First-principles data

[DFT (PBEsol)] BaHg4Sr2 (Immm): unit cell volume = 442.5 Å³, number of formula units Z = 2
[DFT (r2SCAN)] Mn4RhS8 (R3m): unit cell volume (hexagonal axes) = 732.0 Å³, number of formula units Z = 3, volume per atom = 18.77 Å³
[DFT (PBEsol)] zinc blende CdTe (F-43m): unit cell volume = 273.3 Å³, number of formula units Z = 4
[PET-OMat-S (machine-learned potential)] Co9Fe (Amm2): unit cell volume = 215.3 Å³, number of atoms in the cell = 20, volume per atom = 10.76 Å³
[DFT (PBE)] Mg2SSe (R3m): unit cell volume (hexagonal axes) = 299.4 Å³, number of formula units Z = 3
[r²SCAN+U] CsNi2F6 (Fd-3m): unit cell volume = 1048 Å³, number of formula units Z = 8
[DFT (PBEsol)] F2RuY2 (I4/mmm): unit cell volume (Z = 2) = 158.1 Å³
[GFN1-xTB (tight binding)] Al2As2Ga2PSb (Ama2): unit cell volume = 751.1 Å³, number of atoms in the cell = 32, volume per atom = 23.47 Å³
[PET-OMat-S (machine-learned potential)] Hg2Mg3Se3Te2 (Cm): unit cell volume (20 atoms) = 621.5 Å³
[PET-MAD-S 1.6 (machine-learned potential)] VMoN2 (Imm2): unit cell volume (Z = 2) = 74.61 Å³, volume per atom = 9.327 Å³
[DFT (PBE)] Pb3SnTi2O9 (P4/mmm): unit cell volume (15 atoms) = 194.8 Å³, volume per atom = 12.99 Å³
[DFT (r2SCAN)] Fe4Mn (Fmmm) (remark: doubtful): unit cell volume (Z = 4) = 247.3 Å³